Ti4C3N (space group P4/mmm)
functional: PET-MAD-S 1.6 (machine-learned potential)
elastic constant C44: 167.2 GPa
Poisson's ratio (Hill average): 0.214
longitudinal speed of sound in a polycrystal: 9.938 km/s
transverse speed of sound in a polycrystal: 5.996 km/s
elastic Debye temperature: 914.3 K